First-principles data

- Pt4Cu3Ge (space group I4/mmm): r2SCAN occupation n_4p per Ge atom 2.8, occupied Ge 4p band centre relative to E_F -5.43 eV
- CuGaBr4 (space group I-4): PBEsol G_Hill 6.62 GPa, VRH Young's modulus 15.79 GPa, single-crystal elastic constant C11 13.59 GPa, single-crystal elastic constant C12 1.55 GPa, single-crystal elastic constant C13 8.93 GPa
- ZnIn6Sn (space group C2/m): r2SCAN real part of the dielectric function at 633 nm -43, imaginary part of the dielectric function at 633 nm 20
- LiV2O5 (space group Cmc21): r²SCAN+U density 3.13 g cm⁻³
- Ti3VC2Sb2 (space group P3m1): r2SCAN Im ε_inter at ħω = 3 eV 12, Im ε_inter at ħω = 5 eV 14
- Mg4IrAuIn2 (space group P-6m2): MACE-MPA-0 (machine-learned potential) (remark: without LO-TO splitting) ω_max(Γ) 303 cm^-1
- Ti2Nb3Co4CuGe5 (space group R3m), temperature: 300: r2SCAN lattice contribution to the c-axis thermal conductivity at 300 K from Boltzmann transport theory at the r2SCAN level 13.91 W/mK
- NdSb3Te6 (space group R-3m): an independent-particle absorption spectrum (r²SCAN, shifted to HSE06's gap) (remark: 4f levels left out) calculated absorption onset offset E_onset − E_g 0.30 eV, double refraction for 589 nm light 0.787, real refractive index (589 nm) 5.41